Calculated properties

Within r2SCAN+rVV10, monoclinic Li2Ba2ThS5 (No. 12) is found to have a total magnetic moment of 0.00 μB/formula unit.
orthorhombic MoO2F2 (No. 42) was studied in r2SCAN+rVV10, where its total magnetic moment equals 0.00 μB/formula unit.
Within r2SCAN, Hf4B4BiS (P-6m2) is found to have a total magnetic moment of 0.00 μB/formula unit.
Within r2SCAN, rhombohedral Co8InO13 (No. 148) (remark: another spin order may be lower) is found to have a total magnetic moment of 21.01 μB/formula unit.
Within revPBE, monoclinic Fe2Ni5 (No. 12) (remark: another spin order may be lower) is found to have a total magnetic moment of 8.28 μB/formula unit.
L21 MnFe2Si was studied in PBEsol+SOC (remark: other calculations of this phase find no net moment), where its total magnetic moment equals 3.0 μB/formula unit.
Within r2SCAN, monoclinic CoPt3Al2 (No. 8) (remark: another spin order may be lower) is found to have a total magnetic moment of 1.77 μB/formula unit.
GdAuTe2 (P-421m) was studied in r2SCAN (remark: the magnetic order is undecided), where its total magnetic moment equals 0.00 μB/formula unit.